First-principles data

Task: estimate the r²SCAN result for BaThO3 (space group Pnma).
Answer: unit cell volume 365.6 Å³, number of formula units Z 4 and volume per atom 18.28 Å³

Task: estimate the SevenNet-0 (machine-learned potential) result for CsLuS2O8 (space group P-3m1).
Answer: conventional cell volume (12 atoms) 224.2 Å³

Task: estimate the r²SCAN result for BaLaFeO4 (space group I4mm).
Answer: volume of the conventional unit cell (14 atoms) 206.5 Å³

Q: What does r2SCAN+rVV10 give for C10H12I8N2Te (space group C2/c)?
A: The cell volume (Z = 4) is 2552 Å³.

Task: estimate the r2SCAN+D4 result for Al2Ba3Zn (space group No. 123).
Answer: conventional cell volume 209.6 Å³ and number of formula units Z 1

Q: What does r2SCAN+D3(BJ) give for Ga2SSe (space group No. 186)?
A: The cell volume V is 183.8 Å³ and the number of formula units Z is 2.

Q: What does OFR2 give for NbPdTi2 (space group No. 65)?
A: The volume of the conventional unit cell (Z = 2) is 128.9 Å³.

Q: What does GGA-PBEsol give for AlGeO3 (space group P-31m)?
A: The cell volume V is 117.3 Å³ and the number of atoms in the cell is 10.

Task: estimate the r²SCAN result for MgO (space group Fm-3m).
Answer: conventional cell volume 74.32 Å³, number of formula units Z 4 and volume per atom 9.290 Å³

Task: estimate the GGA-PBEsol result for CdMg6O7 (space group No. 139).
Answer: unit-cell volume (Z = 2) 281.5 Å³

Task: estimate the r2SCAN+rVV10 result for CS2 (space group No. 136).
Answer: unit cell volume 158.2 Å³, number of formula units Z 2 and volume per atom 26.36 Å³

Task: estimate the LAK result for Hf5Sn3 (space group No. 193).
Answer: cell volume (16 atoms) 362.2 Å³

Q: What does r2SCAN+D4 give for TeO2 (space group I-42d)?
A: The volume of the conventional unit cell is 345.4 Å³ and the number of atoms in the cell is 24.

Task: estimate the r²SCAN result for beta-Si2Sr (space group No. 141).
Answer: unit-cell volume 273.2 Å³ and number of formula units Z 4

Q: What does r2SCAN+U give for Ni2O6Pu (space group No. 58)?
A: The unit cell volume (Z = 2) is 203.4 Å³.

Q: What does LDA give for GaIn2N3 (space group No. 156)?
A: The conventional cell volume (Z = 1) is 83.49 Å³ and the volume per atom is 13.91 Å³.

Q: What does r2SCAN+rVV10 give for C2H8NCl (space group No. 11)?
A: The volume of the unit cell (24 atoms) is 205.4 Å³.

Q: What does r2SCAN+rVV10 give for Ir2SiY (space group No. 194)?
A: The volume of the unit cell (Z = 6) is 397.4 Å³.

Q: What does r2SCAN+rVV10 give for La2O4Zn (space group No. 139)?
A: The unit cell volume is 202.8 Å³ and the number of formula units Z is 2.

Task: estimate the PET-MAD-S 1.6 (machine-learned potential) result for NaYF4 (space group R-3m).
Answer: cell volume (hexagonal axes) 248.6 Å³ and number of formula units Z 3

Q: What does r²SCAN give for NbPd2 (space group I4/mmm)?
A: The unit cell volume is 95.40 Å³ and the number of atoms in the cell is 6.

Q: What does rev-vdW-DF2 give for Se2TaTe2W (space group No. 156)?
A: The unit-cell volume is 146.7 Å³ and the number of formula units Z is 1.

Q: What does GGA-PBE give for V4Au2Sn2Si5 (space group C2/m)?
A: The volume of the unit cell is 442.5 Å³, the number of atoms in the cell is 26 and the volume per atom is 17.02 Å³.

Q: What does GGA-PBE give for α-quartz GeO2 (space group No. 154)?
A: The volume of the unit cell is 129.7 Å³, the number of atoms in the cell is 9 and the volume per atom is 14.41 Å³.